Computed values

At the r2SCAN+rVV10 level, triclinic C8H13NO7 (P-1) shows a unit cell volume (Z = 2) of 476.2 Å³ and a volume per atom of 8.210 Å³.
According to DFT (r2SCAN), cubic Os3TaC (Pm-3m) has a unit cell volume (Z = 1) of 66.75 Å³.
According to vdW-DF3-opt1, trigonal AsS2 (P-3m1) has a unit cell volume (Z = 1) of 59.08 Å³.
At the HSE06+D3 level, orthorhombic antimony sulfochloride (SbSCl) (Pnma) shows a unit cell volume (Z = 4) of 287.2 Å³ and a volume per atom of 23.93 Å³.
At the DFT (r2SCAN) level, orthorhombic Ru3V5 (Cmmm) shows a unit cell volume (Z = 2) of 212.2 Å³.
According to DFT (r2SCAN), trigonal Sn2CuPt (P-3m1) has a unit cell volume of 78.04 Å³ and a number of formula units Z of 1.
At the DFT (PBEsol) level, Hf3Rh6Zn2Ga (Immm) shows a unit cell volume of 358.5 Å³, a number of atoms in the cell of 24 and a volume per atom of 14.94 Å³.
At the BEEF-vdW level, orthorhombic BT2 (BaTi2O5) (Pmmn) shows a unit cell volume of 250.9 Å³, a number of formula units Z of 2 and a volume per atom of 15.68 Å³.
At the DFT (r2SCAN) level, rock-salt yttrium monoantimonide shows a unit cell volume (8 atoms) of 239.4 Å³.
According to DFT (PBEsol), Hg2SSe (Cm) has a unit cell volume of 434.5 Å³, a number of atoms in the cell of 16 and a volume per atom of 27.16 Å³.
According to DFT (PBEsol), Zr4PdPtNi2Si4 (Pm) has a unit cell volume of 206.7 Å³ and a number of formula units Z of 1.
According to DFT (PBEsol), monoclinic WTi2CaO8 (C2/m) has a unit cell volume (Z = 2) of 286.9 Å³.
At the DFT (PBEsol) level, monoclinic HfSi3Se8 (C2/m) shows a unit cell volume of 509.6 Å³, a number of atoms in the cell of 24 and a volume per atom of 21.23 Å³.
According to r2SCAN+rVV10, hexagonal hafnium trisulphide (HfS3) (P6_3/mmc) has a unit cell volume of 175.0 Å³ and a number of formula units Z of 2.
At the DFT (r2SCAN) level, rhombohedral Ga2Zn2Ca2Sr (R-3m) shows a unit cell volume (hexagonal axes) of 537.2 Å³ and a number of atoms in the cell of 21.
At the DFT (LDA) level, hexagonal manganese monotelluride (MnTe) (P6_3/mmc) shows a unit cell volume (Z = 2) of 86.03 Å³.
At the DFT (r2SCAN) level, hexagonal SnInCa (P6_3/mmc) shows a unit cell volume (6 atoms) of 161.7 Å³.
At the DFT (r2SCAN) level, monoclinic Ru2Cs2OF10 (P2/c) shows a unit cell volume of 519.3 Å³, a number of formula units Z of 2 and a volume per atom of 17.31 Å³.
At the DFT (PBE) level, monoclinic TeCr3O8 (Pm) shows a unit cell volume of 139.8 Å³, a number of atoms in the cell of 12 and a volume per atom of 11.65 Å³.
According to DFT (PBEsol), hawleyite (cadmium monosulfide) has a unit cell volume (8 atoms) of 197.6 Å³.
According to DFT (r2SCAN), Ca2Se3 (I41md) has a unit cell volume of 498.7 Å³, a number of formula units Z of 4 and a volume per atom of 24.94 Å³.
According to DFT (LDA), trigonal SiGe3 (P3m1) has a unit cell volume of 84.68 Å³ and a number of atoms in the cell of 4.
According to DFT (r2SCAN), cubic HgTa3 (Pm-3m) has a unit cell volume of 73.17 Å³ and a number of formula units Z of 1.
At the WC level, FeSi (Pm-3m) shows a unit cell volume of 20.62 Å³ and a number of atoms in the cell of 2.
According to r2SCAN+rVV10, trigonal Mg3YAsP2 (P-3m1) has a unit cell volume (14 atoms) of 316.1 Å³.
At the DFT (r2SCAN) level, orthorhombic PdPbS2 (Imma) shows a unit cell volume (16 atoms) of 358.0 Å³.
At the DFT (PBEsol) level, Ba2LaTaO6 (P4/mmm) shows a unit cell volume (10 atoms) of 163.4 Å³ and a volume per atom of 16.34 Å³.
According to r2SCAN+rVV10, monoclinic HfCs2Cl4F2 (C2/m) has a unit cell volume of 486.2 Å³, a number of formula units Z of 2 and a volume per atom of 27.01 Å³.
According to DFT (r2SCAN), triclinic SnCr2BaS5 (P-1) has a unit cell volume (Z = 4) of 886.0 Å³.
At the DFT (r2SCAN) level, MgIrPdAl (F-43m) shows a unit cell volume (Z = 4) of 228.3 Å³.
At the DFT (r2SCAN) level, orthorhombic NbCsB2O6 (Pmn2_1) shows a unit cell volume of 295.6 Å³, a number of atoms in the cell of 20 and a volume per atom of 14.78 Å³.
At the DFT (r2SCAN) level, tetragonal Ni4NaH8 (I-4m2) shows a unit cell volume of 212.7 Å³, a number of atoms in the cell of 26 and a volume per atom of 8.180 Å³.